Computed values

Compound	Space group	Functional	Result
RbC$_2$O$_2$	C2/m, monoclinic	r2SCAN	V$_{zz}$ at the O nucleus -12.9 ×10²¹ V/m²; asymmetry parameter η of the O EFG tensor 0.55; absolute value of eQV_zz/h at the oxygen nucleus 7.97 MHz; maximum oxygen nuclear quadrupole resonance (NQR) frequency 2.27 MHz
YScRh$_2$	P4/mmm, tetragonal	r2SCAN	V$_{zz}$ at the Rh nucleus 0.98 ×10²¹ V/m²; asymmetry parameter η of the Rh EFG tensor 0.00
KReBr$_6$	C2/c, monoclinic	r2SCAN+rVV10	V$_{zz}$ at the K nucleus 0.18 ×10²¹ V/m²; asymmetry parameter η of the K EFG tensor 0.26; absolute value of eQV_zz/h at the potassium nucleus 0.268 MHz; maximum potassium nuclear quadrupole resonance (NQR) frequency 0.135 MHz; V$_{zz}$ at the Re nucleus -7.46 ×10²¹ V/m²; asymmetry parameter η of the Re EFG tensor 0.57
RhPd2PtSn2	Pmc21	r2SCAN	V$_{zz}$ at the Rh nucleus -3.75 ×10²¹ V/m²; asymmetry parameter η of the Rh EFG tensor 0.39
YSc$_4$Ru$_5$	P4/mmm, tetragonal	r2SCAN	V$_{zz}$ at the Y nucleus -4.22 ×10²¹ V/m²; asymmetry parameter η of the Y EFG tensor 0.00
SrAg$_2$ScF$_8$	P$\bar{1}$, triclinic	r2SCAN	V$_{zz}$ at the Sc nucleus 5.67 ×10²¹ V/m²; asymmetry parameter η of the Sc EFG tensor 0.24; absolute value of eQV_zz/h at the scandium nucleus 30.1 MHz; maximum scandium nuclear quadrupole resonance (NQR) frequency 6.42 MHz
Rb$_2$HfCl$_4$F$_2$	C2/m, monoclinic	r2SCAN+rVV10	V$_{zz}$ at the Rb nucleus 2.68 ×10²¹ V/m²; asymmetry parameter η of the Rb EFG tensor 0.81; absolute value of eQV_zz/h at the rubidium nucleus 8.67 MHz; maximum rubidium nuclear quadrupole resonance (NQR) frequency 4.79 MHz; V$_{zz}$ at the Hf nucleus -39.2 ×10²¹ V/m²; asymmetry parameter η of the Hf EFG tensor 0.04
AgCdAsTe$_3$	Cc, monoclinic	r2SCAN+rVV10	V$_{zz}$ at the Ag nucleus 8.58 ×10²¹ V/m²; asymmetry parameter η of the Ag EFG tensor 0.51; V$_{zz}$ at the Cd nucleus -8.51 ×10²¹ V/m²; asymmetry parameter η of the Cd EFG tensor 0.86; V$_{zz}$ at the As nucleus -8.86 ×10²¹ V/m²; asymmetry parameter η of the As EFG tensor 0.34
Hf$_2$CoSi$_2$	C2/m, monoclinic	r2SCAN	V$_{zz}$ at the Co nucleus 4.57 ×10²¹ V/m²; asymmetry parameter η of the Co EFG tensor 0.54; absolute value of eQV_zz/h at the cobalt nucleus 46.4 MHz; maximum cobalt nuclear quadrupole resonance (NQR) frequency 9.65 MHz
La$_3$Pt$_2$AgIn$_3$	P$\bar{6}$2m, hexagonal	r2SCAN	V$_{zz}$ at the In nucleus -7.03 ×10²¹ V/m²; asymmetry parameter η of the In EFG tensor 0.46; absolute value of eQV_zz/h at the indium nucleus 131 MHz; maximum indium nuclear quadrupole resonance (NQR) frequency 21.5 MHz
VMn$_6$Ga$_3$	P2$_1$/m, monoclinic	r2SCAN	V$_{zz}$ at the V nucleus 1.88 ×10²¹ V/m²; asymmetry parameter η of the V EFG tensor 0.24; absolute value of eQV_zz/h at the vanadium nucleus 2.36 MHz; maximum vanadium nuclear quadrupole resonance (NQR) frequency 0.504 MHz
V$_6$MnAl	Pm$\bar{3}$, cubic	r2SCAN	V$_{zz}$ at the V nucleus 4.26 ×10²¹ V/m²; asymmetry parameter η of the V EFG tensor 0.57; absolute value of eQV_zz/h at the vanadium nucleus 5.35 MHz; maximum vanadium nuclear quadrupole resonance (NQR) frequency 1.11 MHz; V$_{zz}$ at the Mn nucleus 0.00 ×10²¹ V/m²; V$_{zz}$ at the Al nucleus 0.00 ×10²¹ V/m²
Pd6Ag2S	Fm-3m	r2SCAN	V$_{zz}$ at the Ag nucleus 0.00 ×10²¹ V/m²; V$_{zz}$ at the S nucleus 0.00 ×10²¹ V/m²
Sr2NiRuZn6	R-3m	r2SCAN	V$_{zz}$ at the Zn nucleus -10.7 ×10²¹ V/m²; asymmetry parameter η of the Zn EFG tensor 0.12; absolute value of eQV_zz/h at the zinc nucleus 31.5 MHz; maximum zinc nuclear quadrupole resonance (NQR) frequency 9.43 MHz
MgInSn$_2$	Cmcm, orthorhombic	r2SCAN	V$_{zz}$ at the Mg nucleus -0.42 ×10²¹ V/m²; asymmetry parameter η of the Mg EFG tensor 0.14; absolute value of eQV_zz/h at the magnesium nucleus 2.04 MHz; maximum magnesium nuclear quadrupole resonance (NQR) frequency 0.610 MHz; V$_{zz}$ at the In nucleus 2.84 ×10²¹ V/m²; asymmetry parameter η of the In EFG tensor 0.71
Hf3Mn8Ga	P3m1	r2SCAN	V$_{zz}$ at the Ga nucleus -3.04 ×10²¹ V/m²; asymmetry parameter η of the Ga EFG tensor 0.94; absolute value of eQV_zz/h at the gallium nucleus 12.6 MHz; maximum gallium nuclear quadrupole resonance (NQR) frequency 7.16 MHz